crystal  symmetry  system  functional  Seebeck coefficient at 900 K (doping 1e+18 per cm³) [μV/K]  Seebeck coefficient at 900 K (doping 1e+19 per cm³) [μV/K]  Seebeck coefficient at 900 K (doping 1e+20 per cm³) [μV/K]  Seebeck coefficient at 900 K (doping 1e+21 per cm³) [μV/K]
CsCeCuS3  Cmcm  holes  HSE06+SOC  750  552  356  176